Zn3Al2 in R-3m was studied in DFT (r2SCAN), where its M_tot equals 0.00 μB per formula unit.